DFT results

| compound | symmetry | case | functional | remark | result |
|---|---|---|---|---|---|
| Li4CuAgSb2 | P-4m2 | - | DFT (r2SCAN) | - | elastic shear modulus 31 GPa; elastic modulus (E) 78 GPa |
| Ba3Fe3TaSi2O14 | P321 | - | r2SCAN+U | - | mean on-site interatomic force constant (IFC) for Ba 100 N/m; mean on-site interatomic force constant (IFC) for Fe 328 N/m; mean on-site interatomic force constant (IFC) for Ta 443 N/m; mean on-site interatomic force constant (IFC) for Si 712 N/m; mean on-site interatomic force constant (IFC) for O 245 N/m |
| La12MgIn3 (100) surface | P4/mmm | La4MgIn3 termination above 8 La | DFT (r2SCAN) | - | workfunction 2.71 eV |
| Mn2BeC | R-3m | - | DFT (r2SCAN) | - | crystallographic density Dx 5.40 g/cm^3; crystal binding energy relative to isolated atoms 4.42 eV/atom; DOS(EF) 0.344 per eV per atom |
| GaAlNAs (100) surface | Pmn21 | 5.2 Å thick film | DFT (r2SCAN) | - | mean distance to the closest neighbouring atom 2.015 Å; z_max − z_min of the slab's atomic positions 4.552 Å; shortest interatomic distance d_min 1.820 Å |
| PdSO4 (001) surface | C2/c | half a plane of Pd termination above O | DFT (r2SCAN) | - | shift of the outer Pd atoms toward the vacuum, relative to the slab midplane -1.41 Å |
| non-crystalline Si0.8Mg0.2Ox | - | - | DFT (r2SCAN) | a learned potential made the glass | ΔEf -2.902 eV/atom |
| MgHgSeS | R3m | - | r2SCAN+rVV10 | - | volume per atom 25.7 Å³ per atom |
| Sc2FePdC | P4/mmm | - | DFT (r2SCAN) | - | Drude plasma frequency 3.64 eV; root-mean-square Fermi velocity 3.39 ×10⁵ m/s; λ × ρ0 13.7 ×10⁻¹⁶ Ω m²; smallest intraband plasma frequency 3.33 eV; largest intraband plasma frequency 4.19 eV; figure of merit ρλ along the optimal transport axis 11.7 ×10⁻¹⁶ Ω m² |
| Mg2CuIn | P4/mmm | spin-orbit: if heavy | phonons alone in r2SCAN, at 300 K | - | intrinsic (phonon-limited) resistivity ρe-ph at T = 300 K (r²SCAN plus SOC correction, if any) 7.07 μΩ·cm; conduction-electron mean free path at 300 K calculated with r2SCAN plus any correction for spin-orbit interaction 14.7 nm |
| VCrC | Fdd2 | - | DFT (r2SCAN) | - | PDOS(EF) of vanadium 3d orbitals per eV per atom of V 0.74; PDOS(EF) of chromium 3d orbitals per eV per atom of Cr 0.87; PDOS(EF) of carbon 2p orbitals per eV per atom of C 0.066 |
| Mg2AlGa3O8 | R-3m | - | RPA@r2SCAN | - | E_mix (ref. MgAl2O4 and MgGa2O4, both Fd-3m) 9.060 meV atom⁻¹ |
| Rb2NaNbO4 | I-42m | - | hybrid DFT (HSE06) | - | C33 80.43 GPa; C44 2.64 GPa; isotropic Poisson ratio (VRH) 0.402 |
| HoMn6Sn4Ge2 | P6/mmm | - | DFT (r2SCAN) | - | volume per atom 17.8 Å³ per atom |
| Fe5Pt (001) surface | Cmmm | Fe2Pt termination above 3 Fe | DFT (r2SCAN) | - | workfunction 4.88 eV |
| Zr3Cu2Zn7 | R-3m | - | DFT (r2SCAN) | - | elastic shear modulus 59.3 GPa; elastic modulus (E) 153 GPa; Poisson ratio 0.29; crystallographic density Dx 7.65 g/cm^3; bulk modulus 122 GPa; universal elastic anisotropy (AU) 0.06 |
| BaFeAsO6 | P312 | - | DFT (r2SCAN) | not the ground state | direction-averaged hole mass mh (harmonic mean) 3.152 m0; highest spin moment of any atom 2.429 μ_B |
| LiCoMn2S4 | I-42m | (103) surface | DFT (r2SCAN) | - | surface energy γ 0.67 J/m^2 |
| InP | - | holes in the valence band | r2SCAN+SOC | - | maximum PF/τ at 300 K 14 ×10¹⁰ W/(m K² s); maximum PF/τ at 600 K 41 ×10¹⁰ W/(m K² s); maximum PF/τ at 900 K 75 ×10¹⁰ W/(m K² s) |
| CuPCl | R-3m | - | r2SCAN+rVV10 | - | E above hull 0.0 meV atom⁻¹; crystal binding energy relative to isolated atoms 3.50 eV/atom; crystallographic density Dx 3.88 g/cm^3 |
| Sr3GeO5 | P-43m | - | DFT (r2SCAN) | without LO-TO splitting | ω_max(Γ) 767 1/cm |
| WB(001) [I41/amd] on a ZrO2(111) [Fm-3m] substrate | - | - | r2SCAN+rVV10 | - | shortest interatomic distance across the interface 2.07 Å; interface dipole Δ 0.0893 eV |
| AgCd2GaO4 | Ama2 | - | SCAN+rVV10 | - | reflectivity at 589 nm 12.24 %; refractive index at a wavelength of 589 nm 1.968; extinction coefficient at 589 nm 0.401; refractive index at a wavelength of 193 nm 1.864; extinction coefficient at 193 nm 0.664 |
| MgCuAs (410) surface | Pnma | - | DFT (r2SCAN) | - | surface energy γ 0.65 J/m^2 |